{"compound": "Al4Ga4CoGd2", "space_group": "P4/mmm", "method": "DFT (PBE)", "unit cell volume [Å³]": 202.0, "number of formula units Z": 1, "volume per atom [Å³]": 18.36}
{"compound": "Al5Ga3PAs7", "space_group": "Pm", "method": "GFN1-xTB (tight binding)", "unit cell volume [Å³]": 357.7, "number of atoms in the cell": 16}
{"compound": "IrCeSi2", "space_group": "Cmcm", "method": "r2SCAN meta-GGA", "volume of the conventional unit cell [Å³]": 297.3, "number of atoms in the cell": 16, "volume per atom [Å³]": 18.58}
{"compound": "PtSiS", "space_group": "Pca21", "method": "PET-MAD-S 1.6 (machine-learned potential)", "unit cell volume [Å³]": 197.0, "number of atoms in the cell": 12}
{"compound": "ZnGaInO4", "space_group": "Cm", "method": "DFT (PBEsol)", "unit cell volume [Å³]": 163.9, "number of atoms in the cell": 14}
{"compound": "YBaF5", "space_group": "P21/m", "method": "r2SCAN meta-GGA", "unit cell volume [Å³]": 455.3, "number of formula units Z": 4}
{"compound": "PbSiAs2", "space_group": "I-42d", "method": "LAK", "volume of the unit cell [Å³]": 433.2, "number of atoms in the cell": 16, "volume per atom [Å³]": 27.08}
{"compound": "AlNb4C2", "space_group": "Cmcm", "method": "r2SCAN meta-GGA", "unit cell volume [Å³]": 393.1, "number of formula units Z": 4}